Computed values

With r2SCAN meta-GGA, we obtain for Cu3S2 (space group R32) (in the Pd3S2 lattice) a direction-averaged ωp of 2.521 eV, an ωp (basal plane) of 2.700 eV, a bare c-axis plasma frequency ωp,c of 2.116 eV, a ρ0λ averaged over transport directions of 13.55 10⁻¹⁶ Ω m², a basal-plane ρλ of 11.63 10⁻¹⁶ Ω m² and a ρ × λ parallel to the c axis of 20.21 10⁻¹⁶ Ω m².